Calculated properties

NaInO2 [R-3m]; DFT-r2SCAN; mean on-site force constant Φii of Na 60 N/m; mean on-site force constant Φii of In 268 N/m; mean on-site force constant Φii of O 156 N/m